Simulation summary

WV$_3$CN$_2$ (No. 44) was studied in PBEsol+DMFT, where its electronic heat capacity coefficient γ equals 13.447 mJ/(mol K²).
Within PBEsol+DMFT, RuIr7 (Fm-3m) is found to have an electronic heat capacity coefficient γ of 16.760 mJ/(mol K²).
Within PBEsol+DMFT, Cu$_3$Ni$_2$Pt (No. 166) is found to have an electronic heat capacity coefficient γ of 29.544 mJ/(mol K²).
Ni$_2$Ir$_7$ (No. 162) was studied in PBEsol+DMFT, where its electronic heat capacity coefficient γ equals 27.756 mJ/(mol K²).
Within PBEsol+DMFT, HfFe2Al (P4/mmm) (P4/mmm order with 33% unlike pairs) is found to have an electronic heat capacity coefficient γ of 19.556 mJ/(mol K²).
AlHfTi$_6$ (No. 187) ((0001) biaxial strain, ε = +0.5%) was studied in PBEsol+DMFT, where its electronic heat capacity coefficient γ equals 21.848 mJ/(mol K²).
Within PBEsol+DMFT, VMo$_3$S$_8$ (No. 187) (at 3 GPa) is found to have an electronic heat capacity coefficient γ of 11.05 mJ/(mol K²).
Within PBEsol+DMFT, Ta6RhSb (P-4m2) is found to have an electronic heat capacity coefficient γ of 13.616 mJ/(mol K²).
Cu$_2$Si$_2$S$_3$O$_3$ (No. 25) was studied in PBEsol+DMFT, where its electronic heat capacity coefficient γ equals 4.24 mJ/(mol K²).
Ni$_3$Se$_2$ (No. 63) was studied in PBEsol+DMFT, where its electronic heat capacity coefficient γ equals 13.415 mJ/(mol K²).
OsMoTa$_2$ (No. 225) was studied in PBEsol+DMFT, where its electronic heat capacity coefficient γ equals 3.028 mJ/(mol K²).
Within PBEsol+DMFT, Ir$_2$WNb (No. 47) is found to have an electronic heat capacity coefficient γ of 6.584 mJ/(mol K²).
Nb$_2$Ta$_3$CN$_4$ (No. 156) was studied in PBEsol+DMFT, where its electronic heat capacity coefficient γ equals 6.78 mJ/(mol K²).
V$_6$GeSi (No. 200) (at 6 GPa) was studied in PBEsol+DMFT, where its electronic heat capacity coefficient γ equals 46.568 mJ/(mol K²).
the NiIr$_3$(110) surface (No. 123) (3.8 Å thin film) was studied in PBEsol+DMFT, where its electronic heat capacity coefficient γ equals 19.436 mJ/(mol K²).
Al$_2$ZnTi (No. 139) was studied in PBEsol+DMFT, where its electronic heat capacity coefficient γ equals 10.432 mJ/(mol K²).
Zr2Cr2AlC3 (P63/mmc) (on the lattice of Ti2Cr2AlC3) was studied in PBEsol+DMFT, where its electronic heat capacity coefficient γ equals 13.368 mJ/(mol K²).
AlRu$_2$Lu$_3$ (No. 123) was studied in PBEsol+DMFT, where its electronic heat capacity coefficient γ equals 7.572 mJ/(mol K²).
HfMoS2Te2 (P-6m2) was studied in PBEsol+DMFT, where its electronic heat capacity coefficient γ equals 6.864 mJ/(mol K²).
Within PBEsol+DMFT, Ga$_2$Mn$_2$Si (No. 164) ((0001) biaxial strain, ε = -3%) is found to have an electronic heat capacity coefficient γ of 49.970 mJ/(mol K²).
Ag$_2$CuN (No. 12) (lattice parameters set to CuAg$_2$O values) was studied in PBEsol+DMFT, where its electronic heat capacity coefficient γ equals 1.492 mJ/(mol K²).
Nb3S (Pm-3n) was studied in PBEsol+DMFT, where its electronic heat capacity coefficient γ equals 5.004 mJ/(mol K²).
BiTi (No. 198) (lattice parameters set to ZrBi values) was studied in PBEsol+DMFT, where its electronic heat capacity coefficient γ equals 5.262 mJ/(mol K²).
Fe$_2$BeSi (No. 225) (lattice parameters set to CoFe$_2$Si values) was studied in PBEsol+DMFT, where its electronic heat capacity coefficient γ equals 19.196 mJ/(mol K²).